Experimentally, ZrB2 (P6/mmm) at ambient pressure has a bulk modulus of 218 GPa.
Q: What does PBEsol give for AlB2-type ZrB2 [P6/mmm] (at 7.5 GPa)?
A: The compression modulus is 280 GPa.

Q: What does SevenNet-0 (machine-learned potential) give for TaIrNiAl [P4mm] (remark: doubtful: it relaxed to a cell whose proportions differ from the given one's by over 8%)?
A: The compression modulus is 169 GPa.

Q: What does r2SCAN give for tantalum digermanide [I4/mmm]?
A: The compression modulus is 162 GPa.

Task: estimate the PBEsol result for Zn2STe [R3m].
Answer: compression modulus 61 GPa